Calculated properties

VPtSSe3 (Pm) by rVV10 => net moment 0.16 μB per atom
gallium iodate (Ga(IO$_{3}$)$_{3}$) (P6$_{3}$), F substitutional on O (F$_{O}$), Wyckoff position 6c at (0.05, 0.22, 0.89) by r2SCAN with HSE06 band edges => zero phonon line (hole capture at charge -1) 2.54 eV, relaxation energy (hole capture at charge -1) 0.83 eV, mean phonon energy (hole capture at charge -1) 57 meV, classical barrier to nonradiative capture (hole capture at charge -1) 0.89 eV, emission peak if radiative (hole capture at charge -1) 1.71 eV, emission width at 300 K (hole capture at charge -1) 0.57 eV